{"formula": "PaOBrCl", "sg": "R3m", "xc": "r2SCAN+rVV10", "DOS(EF) (with SOC) [per eV per atom]": 0.15}
{"formula": "RbAlUS4", "sg": "P-1", "xc": "r2SCAN+rVV10 shifted to the HSE06 gap", "index of refraction at 589 nm almost perpendicular to the ab-plane": 2.17, "n (λ = 589 nm, E at 44° to a)": 2.35, "refractive index n at 36° from [010] (λ = 589 nm)": 2.38}
{"formula": "HfZr4O", "sg": "C2/c", "case": "(20-1) surface", "xc": "r²SCAN", "electron work function [eV]": 4.2}
{"formula": "BeZn3S3Se", "sg": "Cm", "xc": "evGW0@r2SCAN", "calculated energy gap [eV]": 4.1}
{"formula": "O13P3RhSi2", "sg": "P321, trigonal", "xc": "r²SCAN", "density of states effective mass for electrons [m_0]": 30, "Nc at room temperature [cm⁻³]": 4.1e+21, "splitting between the lowest and second-lowest conduction bands [eV]": 0.00, "effective mass of holes [m_0]": 5.9, "density-of-states mass md* for holes [m_0]": 10, "hole effective density of states (Nv) at room temperature [cm⁻³]": 8.5e+20}
{"formula": "Ag2Ba2In", "sg": "Immm, orthorhombic", "xc": "r²SCAN", "remark": "metallic, and in good metals electrons carry most of the heat", "κel at room temperature from the Wiedemann–Franz relation [W m⁻¹ K⁻¹]": 13, "Pugh's ductility index (B/G)": 2.41, "P-wave velocity VP [km/s]": 2.84, "transverse acoustic velocity [km/s]": 1.47, "Debye velocity [km/s]": 1.64, "Debye temperature TD [K]": 155, "κph,min [W m⁻¹ K⁻¹]": 0.32}
{"formula": "Fe11WY", "sg": "Imm2, orthorhombic", "xc": "r²SCAN", "mean Bader basin volume V_Bader of Y [Å³]": 14.2, "mean Bader basin volume V_Bader of W [Å³]": 16.9, "mean Bader basin volume V_Bader of Fe [Å³]": 13.0}
{"formula": "C14H18N2O5Zn", "sg": "C2/c, monoclinic", "xc": "r2SCAN+rVV10", "density-of-states mass md* for holes [m_0]": 6.2, "hole effective density of states (Nv) at room temperature [cm⁻³]": 3.9e+20, "E(VB) − E(VB−1) [eV]": 0.02}